Simulation summary

crystal & space group & functional & result \\
\hline
Zn3BiI3 & Pm & HSE12s & unit-cell volume 256.7 Å³; number of formula units Z 1 \\
TiTaNb3Os3 & Pmma, orthorhombic & r2SCAN & unit-cell volume 256.6 Å³; number of formula units Z 2; volume per atom 16.04 Å³ \\
La4YSe5 & I4/m & r2SCAN & unit-cell volume (Z = 2) 550.9 Å³ \\
Ti2Ir3CuSi4 & P-4m2, tetragonal & r2SCAN & unit-cell volume (10 atoms) 147.1 Å³ \\
HgTa2O6 & P42/mnm, tetragonal & N12-SX & unit-cell volume (18 atoms) 231.6 Å³ \\
BaPb3 & R-3m, rhombohedral & r2SCAN & unit-cell volume (hexagonal axes) 1233 Å³; number of atoms in the cell 36 \\
Mg4CoIr3Sn4 & I-42m, tetragonal & MACE-MPA-0 (machine-learned potential) & unit-cell volume (24 atoms) 466.3 Å³ \\
Ta3W2Ru & P4/mmm & vdW-DF-C09 & unit-cell volume 97.63 Å³; number of formula units Z 1; volume per atom 16.27 Å³ \\